Calculated properties

Task: estimate the r2SCAN+rVV10 result for RuIrTeO$_{6}$ (space group P2$_{1}$/c).
Answer: magnetic moment per formula unit 0.00 μB

Task: estimate the LAK result for intermetallic CoCu$_{3}$ (space group Cmmm) (remark: another spin order may be lower).
Answer: magnetic moment per formula unit 1.81 μB

Q: What does DFT (PBE) give for the lithium vanadium selenide LiVSe$_{2}$ (space group R$\bar{3}$m) (remark: another spin order may be lower)?
A: The magnetic moment per formula unit is 2.0 μB.

Q: What does rev-vdW-DF2 give for Al(NH3)Br3 (space group R3m)?
A: The magnetic moment per formula unit is 0.00 μB.

Q: What does r2SCAN meta-GGA give for intermetallic Y$_{2}$Ni (space group P3m1)?
A: The magnetic moment per formula unit is 0.64 μB.

Task: estimate the r2SCAN meta-GGA result for the lithium radium zinc arsenide Li$_{2}$RaZnAs$_{2}$ (space group P3m1).
Answer: magnetic moment per formula unit 0.00 μB

Task: estimate the HSE06 hybrid DFT result for the lithium barium titanium oxide LiBa$_{2}$TiO$_{6}$ (space group Fm$\bar{3}$m) (remark: another spin order may be lower).
Answer: magnetic moment per formula unit 3.0 μB

Task: estimate the r2SCAN+rVV10 result for intermetallic Cs$_{2}$K$_{2}$AuBi (space group Pmn2$_{1}$).
Answer: magnetic moment per formula unit 0.00 μB